Simulation summary

According to hybrid DFT (HSE06), scheelite zirconium orthogermanate (biaxially strained by +1.5% in the (001) plane, cell otherwise fixed) has a lowest zone-centre optic mode frequency (negative when imaginary) of 170.0 cm⁻¹. According to DFT (r2SCAN), Ac2S2Te in P-3m1 has a lowest zone-centre optic mode frequency (negative when imaginary) of 60.55 cm⁻¹. At the DFT (PBEsol) level, HfScIn in P4/nmm shows a lowest zone-centre optic mode frequency (negative when imaginary) of 77.20 cm⁻¹. At the PET-OMat-S+D3(BJ) (machine-learned potential) level, calcium perrhenate in P-3m1 shows a lowest zone-centre optic mode frequency (negative when imaginary) of 68.71 cm⁻¹. At the DFT (r2SCAN) level, HfFeNiSi2 in I-4m2 shows a lowest zone-centre optic mode frequency (negative when imaginary) of 137.4 cm⁻¹. According to MACE-MPA-0 (machine-learned potential), Sc5Nb2O12 in C2/m (constrained to the La5Nb2O12 lattice) has a lowest zone-centre optic mode frequency (negative when imaginary) of -127.4 cm⁻¹. At the MACE-MPA-0 (machine-learned potential) level, CdTi5 in P-6m2 (at 10 GPa) shows a lowest zone-centre optic mode frequency (negative when imaginary) of 54.14 cm⁻¹. According to PET-MAD-S 1.6+D3(BJ) (machine-learned potential), AsSeCl in P3m1 (at 2 GPa) has a lowest zone-centre optic mode frequency (negative when imaginary) of 109.6 cm⁻¹. At the DFT (r2SCAN) level, KAlSbH in R3m (+2% biaxial strain in the (0001) plane) shows a lowest zone-centre optic mode frequency (negative when imaginary) of 81.18 cm⁻¹, an ε∞ (isotropic average) of 6.179, a zero-frequency electronic refractive index (directional average) of 2.486 and an optical anisotropy Δn (ne − no) of -0.676. According to DFT (LDA), LiSrP in P-6m2 (-1.2% (11-20) biaxial strain) has a lowest zone-centre optic mode frequency (negative when imaginary) of 143.2 cm⁻¹. At the MACE-MPA-0 (machine-learned potential) level, Au3AgZn4 in R-3m shows a lowest zone-centre optic mode frequency (negative when imaginary) of 37.17 cm⁻¹. According to HISS, Hf4N2O5 in I4cm has a lowest zone-centre optic mode frequency (negative when imaginary) of 107.0 cm⁻¹. According to DFT (PBEsol), InAl2P3 in Imm2 (at 4 GPa) has a lowest zone-centre optic mode frequency (negative when imaginary) of 80.79 cm⁻¹, a directionally averaged lattice thermal conductivity κL at 300 K of 27.68 W m-1 K-1 and a κl,avg (300 K, no isotope scattering) of 27.74 W m-1 K-1. At the SevenNet-0 (machine-learned potential) level, TaMo3CN3 in P3m1 shows a lowest zone-centre optic mode frequency (negative when imaginary) of 22.79 cm⁻¹. At the PET-OMat-S (machine-learned potential) level, BeAg2TiS4 in I-42m shows a lowest zone-centre optic mode frequency (negative when imaginary) of 50.94 cm⁻¹. At the DFT (r2SCAN) level, CdSnS2 in R-3m (constrained to the PbSnS2 lattice) shows a lowest zone-centre optic mode frequency (negative when imaginary) of -97.82 cm⁻¹. At the DFT (PBEsol) level, Zr2Se in P63/mmc (+0.5% (11-20) biaxial strain) shows a lowest zone-centre optic mode frequency (negative when imaginary) of 77.89 cm⁻¹. At the DFT (PBEsol) level, Pd3CuIn2 in P4/mmm shows a lowest zone-centre optic mode frequency (negative when imaginary) of 77.78 cm⁻¹. At the r2SCAN+D3(BJ) level, Rb2Cu2SSe in Amm2 shows a lowest zone-centre optic mode frequency (negative when imaginary) of 30.50 cm⁻¹, an ε∞ (isotropic average) of 4.137 and a zero-frequency electronic refractive index (directional average) of 2.034. According to MACE-MPA-0 (machine-learned potential), Sn3Si7 in R3m has a lowest zone-centre optic mode frequency (negative when imaginary) of 42.00 cm⁻¹. According to DFT (r2SCAN), Pt3Ni2Ag in P4/mmm (remark: doubtful: the result may have an error that comes from the set-up or the analysis) has a lowest zone-centre optic mode frequency (negative when imaginary) of 43.84 cm⁻¹. According to DFT (PBEsol), Al2SnSe in I-42d (+2% (110) biaxial strain) has a lowest zone-centre optic mode frequency (negative when imaginary) of 63.20 cm⁻¹. At the DFT (PBEsol) level, Ni2CuIn3 in P-3m1 shows a lowest zone-centre optic mode frequency (negative when imaginary) of 73.04 cm⁻¹. According to DFT (PBEsol), Sc2SSe2 in Immm has a lowest zone-centre optic mode frequency (negative when imaginary) of 107.6 cm⁻¹, a directionally averaged lattice thermal conductivity κL at 300 K of 9.022 W m-1 K-1 and a κl,avg (300 K, no isotope scattering) of 9.189 W m-1 K-1. At the DFT (r2SCAN) level, Li2CdSnS4 in I-42m (-3% (001) biaxial strain) shows a lowest zone-centre optic mode frequency (negative when imaginary) of 71.88 cm⁻¹, an ε∞ (isotropic average) of 4.654, a zero-frequency electronic refractive index (directional average) of 2.157 and an optical anisotropy Δn (ne − no) of -0.065. According to EAM (force field), Zr5Co in P4/mmm (sheared by +4.5% between the [100] and [001] axes) has a lowest zone-centre optic mode frequency (negative when imaginary) of 72.23 cm⁻¹. At the DFT (PBEsol) level, Rh2ZnAl in P4/mmm shows a lowest zone-centre optic mode frequency (negative when imaginary) of 141.1 cm⁻¹. At the r2SCAN+D3(BJ)-ATM level, BCT-zinc monoxide shows a lowest zone-centre optic mode frequency (negative when imaginary) of 46.43 cm⁻¹. According to DFT (PBEsol), TiNb2Pt in Ama2 has a lowest zone-centre optic mode frequency (negative when imaginary) of 94.78 cm⁻¹, an electron-phonon coupling constant λ of 0.507 and an average distance an electron travels between collisions at 300 K of 3.850 nm. According to DFT (r2SCAN), Cd2Hg2ZnSe5 in Cm (+0.75% (001) biaxial strain) has a lowest zone-centre optic mode frequency (negative when imaginary) of 21.04 cm⁻¹. At the DFT (r2SCAN) level, MnInNO in Pmc21 (remark: not the ground state) shows a lowest zone-centre optic mode frequency (negative when imaginary) of 69.54 cm⁻¹. At the PET-OMAD-S (machine-learned potential) level, ZrAgGa2 in P4/mmm (at 6 GPa) shows a lowest zone-centre optic mode frequency (negative when imaginary) of 94.63 cm⁻¹.